DFT results

Crystal & Space group & Functional & Minimum over directions of the r2SCAN phonon-limited resistivity ρ at room temperature [micro-ohm cm] \\
\hline
petříčekite (copper diselenide) & - & r2SCAN & 22.24 \\
rhombohedral Y$_2$Ir$_3$Si & No. 166 & r2SCAN & 23.07 \\